Simulation summary

Ta₂PdS₆ (space group #12); LDA; volume of the unit cell 323.4 Å³; number of formula units Z 2
Ni₅SiP (space group #123); HSE12; volume of the unit cell 75.32 Å³; number of formula units Z 1; volume per atom 10.76 Å³
gold diantimonide (space group #205); PET-MAD-S 1.6 (machine-learned potential); volume of the unit cell (Z = 4) 308.4 Å³
Pd2AuIn (space group Pmma); r2SCAN; volume of the unit cell (Z = 2) 133.8 Å³; volume per atom 16.73 Å³
Li₂BaMg₂Ge₂ (space group #166); r2SCAN; volume of the unit cell (hexagonal axes) 478.8 Å³; number of formula units Z 3
NiSeO (space group #198); r2SCAN; volume of the unit cell 153.8 Å³; number of atoms in the cell 12; volume per atom 12.81 Å³
ramsdellite titania; PBEsol; volume of the unit cell (12 atoms) 135.8 Å³; volume per atom 11.32 Å³
Pd5IrAg2 (space group P2/m); HSE06; volume of the unit cell 122.3 Å³; number of atoms in the cell 8